First-principles data

- ordered Hg0.6Zn0.4S (#160): DFT (PBEsol) D_calc 6.510 g/cm³, average nearest-neighbor distance 2.415 angstrom, a-axis lattice constant 3.986 angstrom, lattice constant c 49.65 angstrom, average distance from the S site to its 4 nearest neighbors 2.459 angstrom
- As4CdGa2Ge (#121): r2SCAN+rVV10 D_calc 5.47 g/cm³, energy above the lowest-energy combination of other phases 12 meV per atom, crystal binding energy relative to isolated atoms 3.24 eV/atom
- ordered Hf0.5Zr0.5N (#166): DFT (r2SCAN) D_calc 10.44 g/cm³, crystal binding energy relative to isolated atoms 7.33 eV/atom, electronic density of states at the Fermi level N(E_F) 0.31 per eV per atom
- amorphous Hf55Zr26Ti19 oxide: r2SCAN+rVV10 (remark: a learned potential made the glass) material density 7.47 g/cm³
- C4MoTa3 (#221): DFT (r2SCAN) D_calc 13.04 g/cm³, energy above the lowest-energy combination of other phases 85 meV per atom, crystal binding energy relative to isolated atoms 7.96 eV/atom, electronic density of states at the Fermi level N(E_F) 0.40 per eV per atom
- As3NaRu3Sr (#129): r2SCAN+rVV10 D_calc 6.86 g/cm³, energy above the lowest-energy combination of other phases 4 meV per atom, crystal binding energy relative to isolated atoms 4.69 eV/atom, electronic density of states at the Fermi level N(E_F) 0.30 per eV per atom
- amorphous Fe68P23Co9: DFT (r2SCAN) (remark: a learned potential made the glass) material density 7.17 g/cm³
- SiO2-MgO-Y2O3 glass (molar ratio 80.8:15.5:3.6): a learned potential mass density ρ_m 2.481 g/cm³, atom density 69.130 atoms/nm³, average cation coordination number 4.224
- hafnium monoboride (HfB) (#63): DFT (r2SCAN) D_calc 12.22 g/cm³, average nearest-neighbor distance 2.208 angstrom, a-axis lattice constant 3.503 angstrom, unit-cell parameter b 9.121 angstrom, lattice constant c 3.221 angstrom, average distance from the Hf site to its 7 nearest neighbors 2.544 angstrom; vs lab value: HfB (cubic B1, Fm-3m): density = 12.8 g/cm³ (theoretical, from lattice)
- Bi3S6Si (#36): r2SCAN+rVV10 D_calc 5.70 g/cm³, energy above the lowest-energy combination of other phases 99 meV per atom, crystal binding energy relative to isolated atoms 3.52 eV/atom, electronic density of states at the Fermi level N(E_F) 0.47 per eV per atom
- ruthenium(VIII) oxide (RuO4) (#15): r2SCAN+rVV10 D_calc 3.82 g/cm³, crystal binding energy relative to isolated atoms 4.30 eV/atom; vs lab value: density = 3.29 g/cm³ (monoclinic, relative density)
- ZnGeC (P1): DFT (r2SCAN) D_calc 5.04 g/cm³, energy above the lowest-energy combination of other phases 53 meV per atom, crystal binding energy relative to isolated atoms 4.27 eV/atom, electronic density of states at the Fermi level N(E_F) 0.11 per eV per atom